DFT results

Co₈Ge (I4/mmm)
functional: r2SCAN
ε1 at 633 nm: -13
Im(ε) at 633 nm: 24

LaIrGa (P6₃/mmc)
functional: r2SCAN
ε1 at 633 nm: 3.4
Im(ε) at 633 nm: 17

Ag2Au2In (C2/c)
functional: r2SCAN
ε1 at 633 nm: -19
Im(ε) at 633 nm: 8.5

Ba₄Pt₃Ge (Pmm2)
functional: r2SCAN
ε1 at 633 nm: 5.8
Im(ε) at 633 nm: 11